Calculations on DyCuCd in P-62m with r²SCAN yield an elastic constant C11 of 121 GPa, an elastic constant C12 of 52.1 GPa, an elastic constant C13 of 70.1 GPa, an elastic constant C33 of 97.9 GPa and an elastic constant C44 of 47.8 GPa. Calculations on bismuth diselenide (BiSe₂) in C2/m with r²SCAN+rVV10 yield an elastic constant C46 of -3.7 GPa. With r²SCAN+rVV10, we obtain for Ba₃SbBO₃ in P6₃/mmc an elastic constant C11 of 107 GPa, an elastic constant C12 of 38.6 GPa, an elastic constant C13 of 27.5 GPa, an elastic constant C33 of 67.3 GPa and an elastic constant C44 of 26.0 GPa. With r²SCAN, we obtain for Y₃Ni₂Ge₄ in C2/m an elastic constant C46 of -2.5 GPa. Calculations on YRuSi₂ in P2₁/m with r²SCAN yield an elastic constant C11 of 257 GPa, an elastic constant C12 of 108 GPa, an elastic constant C13 of 75.6 GPa, an elastic constant C22 of 187 GPa, an elastic constant C23 of 98.0 GPa and an elastic constant C33 of 257 GPa. Calculations on Sr₃Mg₂Cu₂As₄ in P-3m1 with r²SCAN yield an elastic constant C11 of 128 GPa, an elastic constant C12 of 34.6 GPa, an elastic constant C13 of 27.5 GPa, an elastic constant C33 of 95.7 GPa, an elastic constant C44 of 40.9 GPa and an elastic constant C14 of 2.5 GPa. Calculations on C5H4N2O4Zn in P21/c with r²SCAN+rVV10 yield an elastic constant C11 of 64.1 GPa, an elastic constant C12 of 32.9 GPa, an elastic constant C13 of 14.2 GPa, an elastic constant C22 of 59.9 GPa, an elastic constant C23 of 19.1 GPa and an elastic constant C33 of 49.8 GPa. Calculations on SrHfTe₃ in C2/m with r²SCAN+rVV10 yield an elastic constant C11 of 61.5 GPa, an elastic constant C12 of 18.0 GPa, an elastic constant C13 of 12.4 GPa, an elastic constant C22 of 75.0 GPa, an elastic constant C23 of 15.3 GPa and an elastic constant C33 of 33.6 GPa. Calculations on C4H10DyN3O12 in P-1 with r²SCAN+rVV10 yield an elastic constant C45 of 2.7 GPa, an elastic constant C46 of -3.1 GPa and an elastic constant C56 of -0.5 GPa. Calculations on Sr₃InTi₂O₉ in P-3m1 with r²SCAN yield an elastic constant C11 of 269 GPa, an elastic constant C12 of 100 GPa, an elastic constant C13 of 107 GPa, an elastic constant C33 of 251 GPa, an elastic constant C44 of 75.1 GPa and an elastic constant C14 of -5.5 GPa. With r²SCAN, we obtain for La₂Mg₃Al in R-3m an elastic constant C11 of 82.6 GPa, an elastic constant C12 of 26.2 GPa, an elastic constant C13 of 23.9 GPa, an elastic constant C33 of 83.6 GPa, an elastic constant C44 of 24.9 GPa and an elastic constant C14 of 1.0 GPa. With r²SCAN, we obtain for NbNiB₂ in Pnma an elastic constant C44 of 227 GPa, an elastic constant C55 of 160 GPa and an elastic constant C66 of 210 GPa. With r²SCAN, we obtain for RuSbTe in P21 an elastic constant C11 of 218 GPa, an elastic constant C12 of 59.8 GPa, an elastic constant C13 of 61.2 GPa, an elastic constant C22 of 266 GPa, an elastic constant C23 of 54.0 GPa and an elastic constant C33 of 222 GPa. Calculations on Mg₂AgSn₂ in Cmmm with r²SCAN (remark: elastically unstable) yield an elastic constant C44 of 14.7 GPa, an elastic constant C55 of 17.6 GPa and an elastic constant C66 of -18.8 GPa. Calculations on Ba2Mg6Ag3 in P-62m with r²SCAN yield an elastic constant C11 of 46.6 GPa, an elastic constant C12 of 23.3 GPa, an elastic constant C13 of 24.4 GPa, an elastic constant C33 of 44.9 GPa and an elastic constant C44 of 12.9 GPa. With r²SCAN+U, we obtain for KLiMnO₂ in C2/m an elastic constant C44 of 11.6 GPa, an elastic constant C55 of 38.1 GPa, an elastic constant C66 of 28.9 GPa, an elastic constant C15 of -3.8 GPa, an elastic constant C25 of -2.0 GPa and an elastic constant C35 of -11.6 GPa. Calculations on Sr2Pb in Pnma with r²SCAN yield an elastic constant C44 of 14.5 GPa, an elastic constant C55 of 14.6 GPa and an elastic constant C66 of 22.7 GPa. With r²SCAN, we obtain for La₇Os₄C₉ in C2/m an elastic constant C11 of 198 GPa, an elastic constant C12 of 60.1 GPa, an elastic constant C13 of 72.5 GPa, an elastic constant C22 of 215 GPa, an elastic constant C23 of 49.7 GPa and an elastic constant C33 of 204 GPa. With r²SCAN+rVV10, we obtain for C7H18N2O6 in P21 an elastic constant C44 of 10.1 GPa, an elastic constant C55 of 3.6 GPa, an elastic constant C66 of 4.8 GPa, an elastic constant C15 of 4.3 GPa, an elastic constant C25 of -0.8 GPa and an elastic constant C35 of -0.8 GPa. Calculations on Pd₈Si₂Te in C2/m with r²SCAN yield an elastic constant C44 of 70.2 GPa, an elastic constant C55 of 33.1 GPa, an elastic constant C66 of 75.0 GPa, an elastic constant C15 of -15.5 GPa, an elastic constant C25 of -0.3 GPa and an elastic constant C35 of -1.8 GPa. Calculations on Gd₂GeO₅ in P2₁/c with r²SCAN yield an elastic constant C44 of 51.7 GPa, an elastic constant C55 of 34.6 GPa, an elastic constant C66 of 53.3 GPa, an elastic constant C15 of -25.5 GPa, an elastic constant C25 of -5.3 GPa and an elastic constant C35 of -27.9 GPa. With r²SCAN, we obtain for Mn₄ZnAlC₂ in P-6m2 an elastic constant C11 of 279 GPa, an elastic constant C12 of 57.7 GPa, an elastic constant C13 of 90.5 GPa, an elastic constant C33 of 283 GPa and an elastic constant C44 of 99.4 GPa. Calculations on CoAu₂(CN)₈·8H₂O in P-1 with r²SCAN+rVV10 yield an elastic constant C11 of 21.7 GPa, an elastic constant C12 of 13.9 GPa, an elastic constant C13 of 18.0 GPa, an elastic constant C22 of 26.0 GPa, an elastic constant C23 of 17.6 GPa and an elastic constant C33 of 76.0 GPa. With r²SCAN+rVV10, we obtain for C₈H₈AgN₃O₃ in P-1 an elastic constant C45 of 1.1 GPa, an elastic constant C46 of -1.0 GPa and an elastic constant C56 of -0.7 GPa. With r²SCAN, we obtain for Ta₃W in Cm an elastic constant C46 of -0.6 GPa. Calculations on CaLa₅Se₆ in C2/m with r²SCAN+rVV10 yield an elastic constant C46 of 27.8 GPa. With r²SCAN+U, we obtain for CaV4O8 in C2/m an elastic constant C46 of 1.9 GPa. With r²SCAN, we obtain for TiIr₄Al₃ in I4/mmm an elastic constant C11 of 395 GPa, an elastic constant C12 of 174 GPa, an elastic constant C13 of 195 GPa, an elastic constant C33 of 330 GPa, an elastic constant C44 of 131 GPa and an elastic constant C66 of 183 GPa. Calculations on Fe₂Pd₅Pt₅ in C2/m with r²SCAN yield an elastic constant C44 of 105 GPa, an elastic constant C55 of 103 GPa, an elastic constant C66 of 109 GPa, an elastic constant C15 of -1.7 GPa, an elastic constant C25 of 2.3 GPa and an elastic constant C35 of -0.4 GPa. Calculations on SrCu₂GeS₄ in C2 with r²SCAN yield an elastic constant C44 of 21.2 GPa, an elastic constant C55 of 11.4 GPa, an elastic constant C66 of 33.2 GPa, an elastic constant C15 of -0.5 GPa, an elastic constant C25 of -2.7 GPa and an elastic constant C35 of 2.3 GPa. Calculations on AgInSn in Ima2 with r²SCAN yield an elastic constant C11 of 88.0 GPa, an elastic constant C12 of 47.5 GPa, an elastic constant C13 of 48.7 GPa, an elastic constant C22 of 90.4 GPa, an elastic constant C23 of 47.3 GPa and an elastic constant C33 of 89.3 GPa. Calculations on LaO₂ in P-1 with r²SCAN yield an elastic constant C11 of 156 GPa, an elastic constant C12 of 73.8 GPa, an elastic constant C13 of 69.6 GPa, an elastic constant C22 of 180 GPa, an elastic constant C23 of 84.9 GPa and an elastic constant C33 of 170 GPa.